According to EAM (force field), Co3PtNi2 in I41/amd has a unit cell volume (Z = 4) of 274.2 Å³. According to DFT (r2SCAN), Ca5S4Se in C2/m has a volume of the conventional unit cell of 475.8 Å³ and a number of formula units Z of 2. According to rVV10, Ti4C2SbTe in P-6m2 has a volume of the conventional unit cell (8 atoms) of 123.9 Å³. At the DFT (r2SCAN) level, rock-salt ZnTe in Fm-3m shows a conventional cell volume of 188.0 Å³ and a number of formula units Z of 4. According to r2SCAN+U, Cu2MnTiO6 in P1 has a volume of the unit cell of 118.4 Å³, a number of atoms in the cell of 10 and a volume per atom of 11.84 Å³. At the DFT-PBE level, TlBiF4 in P-421m shows a unit cell volume (12 atoms) of 271.4 Å³. At the DFT (r2SCAN) level, IrSn2 in I4/mcm shows a unit cell volume of 238.2 Å³, a number of formula units Z of 4 and a volume per atom of 19.85 Å³. At the DFT-PBEsol level, KBiSn2O6 in R3 shows a cell volume V (hexagonal axes) of 404.1 Å³ and a number of formula units Z of 3. According to SevenNet-0 (machine-learned potential), Al4NAs3 in I-42m has a conventional cell volume (Z = 2) of 311.5 Å³. According to MACE-MPA-0 (machine-learned potential), Nb5Co11 in P4mm has a unit cell volume of 204.9 Å³, a number of formula units Z of 1 and a volume per atom of 12.81 Å³. At the r2SCAN+rVV10 level, La4Sb2Te in I-42d shows a cell volume (28 atoms) of 897.4 Å³. According to r2SCAN+rVV10, BaZnSn in P63/mmc has a volume of the conventional unit cell (6 atoms) of 186.7 Å³. At the DFT (r2SCAN) level, Ca2CoAlO6 in C2/m shows a volume of the conventional unit cell (Z = 2) of 201.0 Å³. At the r2SCAN+rVV10 level, K2AgPbCl5 in Cmc21 shows a unit cell volume of 987.1 Å³ and a number of atoms in the cell of 36. At the DFT (r2SCAN) level, Sc4FeSi in I422 shows a volume of the conventional unit cell of 241.4 Å³ and a number of formula units Z of 2. At the PBEsol+D3(BJ)-ATM level, Cu2ZnBr4 in P-42m shows a unit-cell volume of 162.1 Å³ and a number of atoms in the cell of 7. At the DFT (r2SCAN) level, SrNbNO2 in P4mm shows a volume of the conventional unit cell of 69.96 Å³, a number of formula units Z of 1 and a volume per atom of 13.99 Å³. According to r2SCAN+rVV10, Sr4BN3F2 in R-3m has a conventional cell volume (hexagonal axes, Z = 3) of 535.2 Å³. According to DFT-PBEsol, Sc3GeS2 in P-3m1 has a volume of the unit cell of 108.8 Å³ and a number of atoms in the cell of 6. According to DFT-PBEsol, Ir3NiSi8 in R-3m has a unit cell volume (hexagonal axes) of 530.4 Å³, a number of atoms in the cell of 36 and a volume per atom of 14.73 Å³. At the SevenNet-0 (machine-learned potential) level, Pt4Cu3 in R3 shows a unit-cell volume (hexagonal axes, Z = 3) of 297.0 Å³ and a volume per atom of 14.14 Å³. According to rVV10, C16H20Te2 in P-1 has a cell volume V of 385.8 Å³ and a number of atoms in the cell of 38. At the SevenNet-0 (machine-learned potential) level, ZrSi2O6 in C2 shows a unit cell volume of 306.9 Å³ and a number of formula units Z of 2. At the PET-OMAD-S (machine-learned potential) level, BiNbTe2 in P-3m1 shows a cell volume of 106.2 Å³ and a number of atoms in the cell of 4. According to r2SCAN+D3(BJ), Zr3TaSe8 in R-3m has a volume of the conventional unit cell (hexagonal axes) of 901.9 Å³ and a number of atoms in the cell of 36. According to MACE-MPA-0 (machine-learned potential), Ba5As2OTe in P4/mmm has a cell volume of 331.8 Å³ and a number of atoms in the cell of 9. According to DFT (r2SCAN), Sr2RhPt3As4 in P-4m2 has a volume of the unit cell (10 atoms) of 197.5 Å³. According to SevenNet-0 (machine-learned potential), ordered CaS0.5Se0.5 in P-4m2 has a unit cell volume of 137.0 Å³, a number of atoms in the cell of 4 and a volume per atom of 34.24 Å³. At the hybrid DFT (HSE06) level, LiTa6O15 in Pmc21 shows a volume of the unit cell (Z = 2) of 583.0 Å³ and a volume per atom of 13.25 Å³. At the hybrid DFT (HSE06) level, Sc3Sb2Te in Immm shows a cell volume (12 atoms) of 302.0 Å³ and a volume per atom of 25.16 Å³. According to DFT (LDA), Pt2Li3AgH4 in C2 (remark: doubtful) has a unit cell volume of 192.4 Å³ and a number of atoms in the cell of 20. At the rev-vdW-DF2 level, H12CuSiN2O6 in P-1 shows a volume of the conventional unit cell (22 atoms) of 150.2 Å³ and a volume per atom of 6.826 Å³.